| crystal | space group | functional | remark | result |
|---|---|---|---|---|
| Ti₄Mo₂Al₃C₃ | C2/c, #15 | DFT-r2SCAN | - | E_f -0.66 eV/atom |
| a-Al₂O₃ with a Pd₃Pt overlayer | - | DFT-r2SCAN | a learned potential made the glass | vacuum work function of the electrode cleaved from the insulator 4.906 eV; unrelaxed work of adhesion 1.045 J/m² |
| Fr₂EuF₄ | I4/mmm, #139 | DFT-HSE06 | - | calculated minimum direct energy gap 1.06 eV |
| BaHgMnBr₄ | P2₁/m, #11 | r2SCAN+U+rVV10 | - | me* at 8° from [101̄] 1.2 m_0; me* at 5° from [101] 1.9 m_0; electron effective mass along b 4.6 m_0 |
| CaSn2Sb | P4/mmm | r2SCAN+rVV10 | - | interband part of Im ε(ω) at a photon energy of 3 eV 8.4; interband part of Im ε(ω) at a photon energy of 5 eV 5.3 |
| NaNbS2 | P63/mmc | DFT-r2SCAN | - | phonon free energy at 50 K 46 meV per atom; phonon free energy at 100 K 44 meV per atom; phonon free energy at 200 K 33 meV per atom; phonon free energy at 298 K 13 meV per atom; phonon free energy at 600 K -91 meV per atom; phonon free energy at 1000 K -286 meV per atom |
| Cu₃Au₈In₂ | Cmmm, #65 | DFT-r2SCAN | - | average QTAIM atomic volume of Cu 11.1 Å³; average QTAIM atomic volume of Au 21.2 Å³; average QTAIM atomic volume of In 18.9 Å³ |
| NiMo₇ | P4/mmm, #123 | EAM (force field) | - | lowest zone-center optical phonon frequency (negative if imaginary) 148.8 cm⁻¹ |